compound & space group & functional & remark & result \\
\hline
CoTaTe$_{5}$ & Cmcm & r2SCAN+rVV10 & - & reflectance dip wavelength 510 nm; reflectance at the dip 39 % \\
Rb$_{3}$Be$_{2}$F$_{8}$ & R$\bar{3}$m & DFT (r2SCAN) & - & average Bader volume per Rb atom 24.3 Å^3; average Bader volume per Be atom 1.3 Å^3; average Bader volume per F atom 16.1 Å^3 \\
Mo$_{6}$AgSe$_{8}$ & R$\bar{3}$ & DFT-PBEsol & - & density of states within about 0.4 eV of the Fermi energy 0.589 states/eV per atom \\
Ca$_{3}$InO & Pm$\bar{3}$m & DFT (r2SCAN) & the magnetic order is undecided & maximum on-site magnetic moment 0.11 Bohr magnetons; saturation magnetisation μ_0M_s 0.03 T; magnitude of the spin polarization at the Fermi level 9 % \\
LaRh$_{3}$Zn$_{2}$ & P6/mmm & DFT (r2SCAN) & metallic, and in good metals electrons carry most of the heat & B/G 2.38; longitudinal sound velocity 4.96 km/s; transverse speed of sound 2.57 km/s; Debye sound velocity v$_{D}$ 2.88 km/s; Debye temperature (Θ$_{D}$) 332 K; minimum lattice thermal conductivity 0.84 W/mK \\
Zr6ZnTe2 & P-62m & DFT (r2SCAN) & - & bulk modulus K 115 GPa \\
La$_{6}$Ni$_{3}$Zn & P2$_{1}$/m & DFT (r2SCAN) & - & average Bader volume per La atom 29.6 Å^3; average Bader volume per Ni atom 24.6 Å^3; average Bader volume per Zn atom 31.4 Å^3 \\
Ba$_{2}$Cu$_{2}$O$_{5}$ & Pbam & DFT (r2SCAN) & - & average volume per atom 13.9 Å3/atom \\
Fe$_{2}$AsTe$_{3}$ & Pm & DFT (r2SCAN) & - & elastic constant C$_{44}$ 59.6 GPa; elastic constant C$_{55}$ 91.4 GPa; elastic constant C$_{66}$ 75.5 GPa; elastic constant C$_{15}$ -1.7 GPa; elastic constant C$_{25}$ 4.4 GPa; elastic constant C$_{35}$ -9.6 GPa \\
K2HgPt(CN)6·2H2O & P21/c & r2SCAN+rVV10 & - & E_above_hull 251 meV atom⁻¹; cohesive energy (E$_{coh}$) 4.78 eV atom⁻¹; ρ$_{calc}$ 3.26 g/cm3; ΔH$_{f}$ (incl. SOC) -0.290 eV atom⁻¹ \\
MgS$_{2}$O$_{7}$ & P$\bar{1}$ & DFT (r2SCAN) & - & shear elastic modulus 21 GPa; Young's modulus E 54 GPa \\
ordered VSe$_{0.5}$S$_{1.5}$ & C2/m & r2SCAN + spin-orbit coupling & - & magnetocrystalline anisotropy K 0.14 MJ/m³; magneto-crystalline anisotropy energy E$_{MCA}$ 0.050 meV per magnetic atom; μ₀H_a 1.7 T; κ (magnetic hardness) 2.00; theoretical (BH)_max 9 kJ/m³; spin magnetisation 0.21 T \\